Q: What does MACE-MPA-0 (machine-learned potential) give for WNiPb2O6 (space group No. 87)?
A: The cell volume V is 262.1 Å³ and the number of atoms in the cell is 20.

Q: What does rev-vdW-DF2 give for CdCl2 (space group No. 166)?
A: The cell volume V (hexagonal axes) is 224.0 Å³ and the number of formula units Z is 3.

Q: What does GGA-PBEsol give for MgSr3HF7 (space group No. 38)?
A: The cell volume V (Z = 2) is 347.8 Å³ and the volume per atom is 14.49 Å³.

Task: estimate the PET-MAD-S 1.6 (machine-learned potential) result for Ru4HfSrSi4 (space group No. 12).
Answer: cell volume V 325.9 Å³ and number of formula units Z 2

Task: estimate the r²SCAN result for RhMgCaH6 (space group No. 216).
Answer: cell volume V 327.2 Å³ and number of atoms in the cell 36

Q: What does r²SCAN give for LiHoCdP2 (space group Pnma)?
A: The cell volume V (20 atoms) is 406.8 Å³.

Task: estimate the PET-OMat-S (machine-learned potential) result for AlInCdO4 (space group No. 160).
Answer: cell volume V (hexagonal axes) 266.7 Å³ and number of formula units Z 3

Task: estimate the HSE result for La2PdRh (space group Pm).
Answer: cell volume V 98.32 Å³, number of atoms in the cell 4 and volume per atom 24.58 Å³

Task: estimate the r²SCAN result for AlPt2MgCa (space group No. 119).
Answer: cell volume V (10 atoms) 194.4 Å³ and volume per atom 19.44 Å³

Task: estimate the r²SCAN+rVV10 result for La4SnPSe2 (space group P2/m).
Answer: cell volume V (Z = 1) 240.0 Å³

Q: What does r²SCAN+D3(BJ) give for SiO2 (space group No. 122)?
A: The cell volume V (Z = 4) is 173.7 Å³.

Q: What does HSE give for NbCoSr2O6 (space group No. 225)?
A: The cell volume V is 464.8 Å³ and the number of atoms in the cell is 40.

Q: What does r²SCAN give for TiNi2O4 (space group No. 227)?
A: The cell volume V is 575.7 Å³ and the number of atoms in the cell is 56.

Task: estimate the PET-OMat-S (machine-learned potential) result for stannite Ag2ZnSiSe4 (space group I-42m).
Answer: cell volume V (Z = 2) 399.2 Å³

Task: estimate the PET-MAD-S 1.6 (machine-learned potential) result for SnZnF6 (space group No. 225).
Answer: cell volume V 504.0 Å³, number of formula units Z 4 and volume per atom 15.75 Å³

Q: What does GGA-PBE give for In2AsSb (space group No. 31)?
A: The cell volume V is 261.1 Å³ and the number of formula units Z is 2.

Q: What does r²SCAN+D3(BJ) give for SeO2Cl2 (space group No. 43)?
A: The cell volume V (Z = 8) is 896.6 Å³.

Task: estimate the MACE-MPA-0 (machine-learned potential) result for Zn4Cd2S3Te3 (space group No. 8).
Answer: cell volume V (Z = 2) 640.3 Å³

Q: What does r²SCAN+D4 give for TbBr (space group R-3m)?
A: The cell volume V (hexagonal axes) is 369.8 Å³, the number of atoms in the cell is 12 and the volume per atom is 30.82 Å³.

Q: What does AM05 give for cubic BP?
A: The cell volume V is 92.65 Å³ and the number of formula units Z is 4.

Task: estimate the MACE-MPA-0 (machine-learned potential) result for Ag2Cu2Ac4O4SeS3 (space group No. 42).
Answer: cell volume V 1280 Å³ and number of formula units Z 4

Q: What does r²SCAN+rVV10 give for C12H24CaCl2N6O7 (space group No. 5)?
A: The cell volume V (104 atoms) is 988.0 Å³.

Task: estimate the GGA-PBEsol result for Sn2PbAu4Ag (space group No. 25).
Answer: cell volume V 167.7 Å³, number of atoms in the cell 8 and volume per atom 20.96 Å³

Q: What does PET-MAD-S 1.6+D3(BJ) (machine-learned potential) give for Hg5CdMg2Se2Te6 (space group No. 1)?
A: The cell volume V is 526.8 Å³, the number of formula units Z is 1 and the volume per atom is 32.92 Å³.